Simulation summary

When rhombohedral MnAg₃Na₃Cl₈ [R3̄m] is calculated with r2SCAN+U, the ΔE to next VB (same spin) is 0.00 eV.
When interstitial Cd in CsRb2CdH5 [I4/mcm] is calculated with r2SCAN with HSE06 band edges (remark: further charges may be stable), the no-phonon line energy for hole trapping by the defect in charge state -2 is 3.19 eV, the Franck-Condon shift d_FC for capture of a hole by a center of charge -2 is 1.06 eV, the vertical emission energy for radiative hole capture by the -2 state is 2.12 eV and the 300 K emission peak width (FWHM) for capture of a VBM hole by the -2 charge state is 0.64 eV.
We ran r2SCAN+rVV10 on monoclinic Ti₂K₂Se₅ [C2/c] and found that its nearest-neighbour bond length d(Ti–Se) is 2.38 Å and its nearest-neighbour bond length d(K–Se) is 3.19 Å.
When LaAlSn2 [P-3m1] is calculated with DFT (LDA), the calculated band-gap energy is 0.00 eV.
We ran r2SCAN+rVV10 on monoclinic PtY₆Te₃Se₂ [C2/m] and found that its 4d orbital population per Y atom (occupied states) is 2.1, its occupied Y 4d band centre relative to E_F is -3.17 eV, its 5d orbital population per Pt atom (occupied states) is 8.9, its occupied Pt 5d band centre relative to E_F is -3.77 eV, its 5s orbital population per Te atom (occupied states) is 1.6 and its occupied Te 5s band centre relative to E_F is -12.50 eV.
We ran r2SCAN+rVV10 on amorphous C67H33 at 2.518 g/cm³ (remark: a learned potential made the glass; the glass is under strong stress) and found that its scalar pressure P is 19.3 GPa.
When a randomly mixed alloy of Cu₂CdSn₀.₂₅Ge₀.₇₅Se₄ [I4̄2m] is calculated with DFT-r2SCAN, the E_f is -0.42 eV per atom.
We ran SevenNet-0 (machine-learned potential) on rhombohedral CaGeIn₄S₈ [R3m] and found that its E_f is -0.69 eV per atom.